Computed values

## Cu4Si2Te5S [#8]
PET-OMat-S (machine-learned potential) results
unit cell volume: 598.2 Å³
number of formula units Z: 2

## SrHI3O9 [#14]
vdW-DF3-opt2 results
unit cell volume (Z = 4): 811.4 Å³
volume per atom: 14.49 Å³

## Ga2PBr [R3m]
PBE+D3(BJ) results
unit cell volume (hexagonal axes, Z = 3): 312.2 Å³

## zircon-type ScAsO4 [I41/amd]
DFT-PBE results
unit cell volume (Z = 4): 288.2 Å³
volume per atom: 12.01 Å³